r2SCAN meta-GGA run on CaBi2SnO6 (space group R3, no. 146) finished: wavenumber of the lowest-lying optical phonon at the Brillouin zone centre (negative if imaginary) = 73.61 1/cm, orientationally averaged electronic relative permittivity ε_r,∞ = 5.033, directionally averaged long-wavelength refractive index = 2.243, optical birefringence (extraordinary minus ordinary) = -0.060
DFT (PBEsol) run on BaCdF4 (space group Cmc21, no. 36), in the unit cell of BaMgF4 finished: wavenumber of the lowest-lying optical phonon at the Brillouin zone centre (negative if imaginary) = 44.96 1/cm, orientationally averaged electronic relative permittivity ε_r,∞ = 2.722, directionally averaged long-wavelength refractive index = 1.650
DFT (PBEsol) run on MgLu2O4 (space group Cmce) finished: wavenumber of the lowest-lying optical phonon at the Brillouin zone centre (negative if imaginary) = -159.8 1/cm, orientationally averaged electronic relative permittivity ε_r,∞ = 4.407, directionally averaged long-wavelength refractive index = 2.099
SevenNet-0 (machine-learned potential) run on CuAg (space group P-6m2, no. 187), in the unit cell of PdAg finished: wavenumber of the lowest-lying optical phonon at the Brillouin zone centre (negative if imaginary) = 67.69 1/cm
r2SCAN meta-GGA run on ordered Ga0.5Al0.5N (space group R-3m, no. 166), at 9 GPa finished: wavenumber of the lowest-lying optical phonon at the Brillouin zone centre (negative if imaginary) = 145.0 1/cm, average lattice thermal conductivity at 300 K = 20.18 W/mK, 300 K lattice thermal conductivity (LTC) transverse to the c axis = 23.09 W/mK, κ_L along the c axis at 300 K = 14.35 W/mK, orientation-averaged phonon thermal conductivity at 300 K for isotopically pure material = 20.38 W/mK
DFT (PBEsol) run on Sc3As2 (space group R-3m, no. 166) finished: wavenumber of the lowest-lying optical phonon at the Brillouin zone centre (negative if imaginary) = 100.4 1/cm
PET-MAD-S 1.6 (machine-learned potential) run on K2HgSnSe4 (space group I-42m, no. 121), (001) in-plane biaxial strain of -1.5% finished: wavenumber of the lowest-lying optical phonon at the Brillouin zone centre (negative if imaginary) = 36.19 1/cm
DFT (PBEsol) run on HfTa2NbC4 (space group P4/mmm, no. 123) finished: wavenumber of the lowest-lying optical phonon at the Brillouin zone centre (negative if imaginary) = 117.2 1/cm